First-principles data

Within r2SCAN, Ba5Cd (C2/m) is found to have a unit-cell volume (Z = 2) of 673.0 Å³.
Within r2SCAN, InAlB2N4 (I-42m) is found to have a volume of the unit cell of 144.5 Å³ and a number of formula units Z of 2.
Within HSE06, Sc6AlGaN2 (Fm-3m) is found to have a unit-cell volume (40 atoms) of 673.3 Å³ and a volume per atom of 16.83 Å³.
Within rVV10, CTe2 (P42/mnm) is found to have a volume of the unit cell (Z = 2) of 210.4 Å³.
Within AM05, Fe2Co (I4/mmm) is found to have a unit cell volume of 65.94 Å³ and a number of atoms in the cell of 6.
Within SevenNet-0 (machine-learned potential), ZnTe (P6422) is found to have a volume of the unit cell (6 atoms) of 160.1 Å³.
Within r2SCAN+U, FeO (P42/mmc) is found to have a unit-cell volume (Z = 2) of 48.72 Å³ and a volume per atom of 12.18 Å³.
Ba3Ag3Au2 (Cmcm) was studied in r2SCAN, where its volume of the unit cell (Z = 4) equals 990.7 Å³.
Within r2SCAN, Ba(IO3)2 (C2/c) is found to have a cell volume V (36 atoms) of 672.5 Å³.
delta-WC was studied in PET-MAD-S 1.6 (machine-learned potential), where its volume of the unit cell (2 atoms) equals 21.06 Å³ and its volume per atom equals 10.53 Å³.
Within r2SCAN, InTi2S4 (Fd-3m) is found to have a unit cell volume of 1154 Å³, a number of atoms in the cell of 56 and a volume per atom of 20.60 Å³.
Within r2SCAN+rVV10, Ba2TbNbO6 (I4/m) is found to have a unit cell volume (Z = 2) of 301.0 Å³ and a volume per atom of 15.05 Å³.
NaAlPH (P63mc) was studied in r2SCAN, where its volume of the conventional unit cell (8 atoms) equals 138.6 Å³.
AuBiIn (F-43m) was studied in PBEsol, where its unit cell volume equals 311.5 Å³ and its number of atoms in the cell equals 12.
Within r2SCAN+rVV10, GeAsSe (P2221) is found to have a unit cell volume of 312.8 Å³ and a number of formula units Z of 4.
MnO (P42/mmc) was studied in revPBE (remark: not the ground state), where its conventional cell volume (4 atoms) equals 48.61 Å³ and its volume per atom equals 12.15 Å³.
Within PBEsol, BaLa2O4 (Fd-3m) is found to have a unit cell volume of 1123 Å³, a number of atoms in the cell of 56 and a volume per atom of 20.05 Å³.
Within SevenNet-l3i5 (machine-learned potential), Co2BC (P-6m2) is found to have a volume of the conventional unit cell (16 atoms) of 128.8 Å³.
ZnO (F-43m) was studied in r2SCAN, where its unit cell volume equals 94.94 Å³, its number of atoms in the cell equals 8 and its volume per atom equals 11.87 Å³.
Within HSE06, In2NP (R3m) is found to have a volume of the unit cell (hexagonal axes) of 485.0 Å³, a number of atoms in the cell of 24 and a volume per atom of 20.21 Å³.
Within r2SCAN+U, ZnMo4O8 (C2) is found to have a volume of the unit cell of 337.5 Å³ and a number of atoms in the cell of 26.
OsInGa2 (P42nm) was studied in r2SCAN+rVV10, where its unit cell volume equals 311.0 Å³ and its number of formula units Z equals 4.
Within r2SCAN, MnAl6 (Cmcm) is found to have a volume of the conventional unit cell of 425.0 Å³ and a number of formula units Z of 4.
Within r2SCAN, Na4InO2F3 (R-3m) is found to have a unit cell volume (hexagonal axes, Z = 3) of 363.9 Å³.
Within r2SCAN, Nb5Si3B (P63/mcm) is found to have a unit cell volume of 266.0 Å³ and a number of atoms in the cell of 18.
CoGa3 (P42/mnm) was studied in LAK, where its volume of the conventional unit cell equals 262.9 Å³ and its number of atoms in the cell equals 16.
TaWNb2C4 (Pmm2) was studied in r2SCAN-L, where its cell volume V (8 atoms) equals 90.74 Å³ and its volume per atom equals 11.34 Å³.
SrZnO2 (Pnma) was studied in PET-OMat-S (machine-learned potential), where its volume of the conventional unit cell (16 atoms) equals 228.5 Å³ and its volume per atom equals 14.28 Å³.
MgZn2O3 (P3m1) was studied in PBE, where its unit cell volume (12 atoms) equals 147.9 Å³ and its volume per atom equals 12.32 Å³.
Pb3SnTi2O9 (P4/mmm) was studied in PBEsol, where its unit cell volume (15 atoms) equals 188.1 Å³.
MgHfIr2 (Fm-3m) was studied in LAK, where its unit cell volume equals 260.2 Å³ and its number of atoms in the cell equals 16.
calcite-type VBO3 (R-3c) was studied in MS2, where its conventional cell volume (hexagonal axes, 30 atoms) equals 269.1 Å³.